Computed values

[r²SCAN+rVV10] TaB₂(10-11) (P6/mmm)/InF₃(10-14) (R-3c) interface, lattice match 2 (remark: this method failed a lab check: work of separation): ideal work of separation (W_sep) = 1.50 J/m^2